Computed values

damiaoite (PtIn2) was studied in HSE06, where its DOS within ~0.4 eV of EF equals 0.328 states/eV per atom.

TaFeNiPt (Pmmm) was studied in r2SCAN, where its unscreened free-carrier plasma energy ħω_p equals 3.43 eV, its smallest eigenvalue of the unscreened plasma frequency tensor equals 2.39 eV, its ħω of the lowest plasmon equals 16.05 eV, its solar absorptivity of the opaque material equals 40 %, its daylight transmission at 10 nm thickness equals 15 % and its spectral width of the hyperbolic regime equals 0.00 eV.

C13H12CuN2O8 (#2) was studied in r2SCAN+rVV10 shifted to the HSE06 gap, where its direct absorption onset at α = 1 μm⁻¹ equals 3.86 eV, its calculated absorption onset energy minus bandgap equals 0.01 eV, its direct absorption onset at α = 10 μm⁻¹ equals 4.78 eV, its 589 nm absorption coefficient due to k-conserving transitions equals 0.00 per μm and its photovoltaic efficiency limit of a 0.5 μm film from direct optical transitions equals 0.0 %.

Within HSE06, the (001) surface of cesium vanadium selenide (CsVSe2) (#15) (10.6 Å thick layer) (remark: doubtful: this k-mesh is coarse for a metal) is found to have an E_vac − E_CBM of 3.26 eV.

Within r2SCAN+rVV10, Rb3CeBi2Se6 (C2/m) is found to have a V/N of 32.1 Å³/atom.

the Ta-Nb-Cr compound Ta11NbCr4 (#221) (+2% uniaxial deformation along [111]) was studied in r2SCAN+rVV10, where its DOS within ~0.4 eV of EF equals 1.189 states/eV per atom.

gallium aluminum antimonide (Ga3Al2Sb5) (#44) was studied in r2SCAN, where its min. optical phonon freq. at Γ (imag. as negative) equals 51.43 cm^-1, its lattice thermal conductivity at 300 K, averaged over x, y and z equals 36.76 W/m·K and its directionally averaged lattice thermal conductivity at 300 K without isotope scattering equals 37.47 W/m·K.

Within r2SCAN, potassium lead actinium oxide (KPbAcO3) (#11) is found to have a bandgap (r2SCAN, SOC not included) of 2.45 eV.

dysprosium molybdenum oxide (Dy2Mo2O7) (#88) was studied in r2SCAN+U (remark: 4f levels left out), where its E_above_hull equals 0.0 meV/atom, its volumetric mass density equals 7.68 g/cc and its total magnetization excluding 4f moments equals 4 μB per formula unit.

Within r2SCAN with HSE06 band edges, interstitial O in scheelite-type BaMoO4 (I41/a) is found to have a (−/0) CTL above the VBM of 3.21 eV, a (−/0) CTL below the CBM of 2.37 eV, a (2−/−) CTL above the VBM of 3.32 eV and a (2−/−) CTL below the CBM of 2.26 eV.

calcium silver aluminum fluoride (CaAg2AlF8) (#10) was studied in r2SCAN, where its silver site moment equals 0.33 μ_B.

Within SevenNet-l3i5+D3(BJ) (machine-learned potential), sodium aluminum gallium sulfide (Na2AlGaS4) (#121) is found to have an E_f of -1.19 eV atom⁻¹.

Within r2SCAN+rVV10, Pm-3m ScPd3(111) on Cmcm BaPdS2(110) is found to have a smallest cross-interface atomic separation of 2.30 Å and an interface dipole of 1.66 eV.

Within r2SCAN with HSE06 band edges, C_O in beryllium oxide (BeO) (#136) is found to have an emission FWHM at 300 K for electron capture in charge state 0 of 0.91 eV.

Within r2SCAN+rVV10, Cd3PCl3 (#62) is found to have an E_above_hull of 6 meV/atom, an atomization energy per atom of 2.61 eV atom⁻¹ and a volumetric mass density of 4.38 g/cc. In experiments on Cd3PCl3 (trigonal, P-3), the density is 4.4 g/cm³ (powder, measured density).

platinum vanadium selenide (Pt3V2Se8) (#55) was studied in r2SCAN, where its platinum 5d occupation number per atom equals 8.6, its centre of gravity of the occupied Pt 5d states with respect to the top of the valence band equals -3.39 eV, its vanadium 3d occupation number per atom equals 3.8, its centre of gravity of the occupied V 3d states with respect to the top of the valence band equals -2.10 eV, its selenium 4p occupation number per atom equals 4.3 and its centre of gravity of the occupied Se 4p states with respect to the top of the valence band equals -3.28 eV.